With r2SCAN+rVV10, we obtain for C14H15NO7 (P2_1) a cell volume per atom of 8.5 Å³/atom.